Calculated properties

Crystal & Method & Unit-cell volume (8 atoms) [Å³] \\
\hline
D019 SnFe$_3$ & DFT-r2SCAN & 113.4 \\